Calculated properties

GGA-PBEsol run on AgO (P42/mmc) finished: unit cell volume = 57.16 Å³, number of formula units Z = 2
r2SCAN+rVV10 run on eulytine (Bi4Si3O12) finished: unit cell volume = 1075 Å³, number of atoms in the cell = 76, volume per atom = 14.14 Å³
LDA run on Sr4CaZn (P4/mmm) finished: unit cell volume = 226.2 Å³, number of formula units Z = 1
MACE-MPA-0 (machine-learned potential) run on KNaS (Pnma) finished: unit cell volume (12 atoms) = 306.1 Å³
MACE-MPA-0 (machine-learned potential) run on BaSr2PbO (P4/mmm) finished: unit cell volume (Z = 1) = 150.7 Å³
r2SCAN+rVV10 run on BiHgCs (#194) finished: unit cell volume (6 atoms) = 251.0 Å³
WC run on PbMgKCs (#40) finished: unit cell volume (16 atoms) = 688.7 Å³, volume per atom = 43.04 Å³
HSE06+D3 run on CNH6F (#160) finished: unit cell volume (hexagonal axes) = 220.5 Å³, number of atoms in the cell = 27, volume per atom = 8.166 Å³
GGA-PBE run on HgS2 (#205) finished: unit cell volume = 280.2 Å³, number of formula units Z = 4
r²SCAN run on TiCrN2 (#166) finished: unit cell volume (hexagonal axes, 12 atoms) = 110.0 Å³
r2SCAN+rVV10 run on NbNaO2 (#194) finished: unit cell volume = 86.32 Å³, number of formula units Z = 2
GGA-PBEsol run on Bi2Sr3O8 (#166) finished: unit cell volume (hexagonal axes) = 652.5 Å³, number of atoms in the cell = 39, volume per atom = 16.73 Å³
r²SCAN run on VTiMnSe4 (#8) finished: unit cell volume (Z = 2) = 285.2 Å³, volume per atom = 20.37 Å³
r²SCAN run on Nb2Ga2Sr3BaO12 (#72) finished: unit cell volume = 999.2 Å³, number of atoms in the cell = 80
PET-OMat-S (machine-learned potential) run on ZnIr2Zr (#225) finished: unit cell volume = 255.3 Å³, number of formula units Z = 4
WC run on Al3Ti (#65) finished: unit cell volume (Z = 2) = 127.3 Å³